Simulation summary

FeRuRhGe (F-43m) | r²SCAN+SOC | m_orb(Fe) for M ∥ a: 0.050 μB | m_orb(Ru) for M ∥ a: 0.005 μB | m_orb(Rh) for M ∥ a: 0.022 μB
NaLi2IrCl8 (P-1) | r²SCAN+rVV10 | energy above the ground-state hull: 81 meV/atom | cohesive energy Ec: 3.16 eV per atom | ρ_calc: 3.16 g/cm3 | formation energy E_f calculated with spin–orbit coupling (SOC): -1.304 eV per atom | atomisation energy per atom including spin-orbit effects: 3.09 eV per atom
cubic K2Te(111)/rhombohedral Al6Ge5(10-11) heterointerface | r²SCAN+rVV10 with HSE06 band edges | valence band offset of K2Te with respect to Al6Ge5: -1.78 eV | conduction band offset of K2Te with respect to Al6Ge5: 0.195 eV
KNaMoF6 (P-31c) | hybrid DFT (HSE06) | size of the largest magnetic moment inside any molybdenum atomic sphere: 1.12 μB
GaN, calcium-vacancy pair (Ca_Ga–V_Ga) | DFT (r2SCAN) (remark: Ca_Ga–v_Ga(-4) may not be converged; Ca_Ga–v_Ga can rearrange into a lower defect) | E(3−/4−) - E_VBM: 2.26 eV
2H-WSe2, selenium monovacancy (V_Se), in the growth environment that most promotes this defect | r²SCAN+rVV10 with HSE06 band edges | formation energy with the Fermi level at midgap: 2.16 eV
LaRuSi2 (P21/m) | DFT (r2SCAN) | ε′(633 nm): 6.5 | ε2 at 633 nm: 16
Cu2HgSnTe2Se2 (C2), electrons | r²SCAN+SOC (remark: The undoped crystal's own electrons and holes change the coefficient by 10 μV/K or more up to 10¹⁹ per cm³ at 300 K, up to 10¹⁹ at 600 K and up to 10²⁰ at 900 K, and the second set's often at heavier doping and lower temperature too. Those values hang on the overlap, and on giving electrons and holes the same relaxation time. r2SCAN can close a real gap. HSE06 gives these bands a gap of 0.27 eV) | S (900 K, doping 1e+18 cm⁻³): -62 uV/K | S (900 K, doping 1e+19 cm⁻³): -71 uV/K | S (900 K, doping 1e+20 cm⁻³): -108 uV/K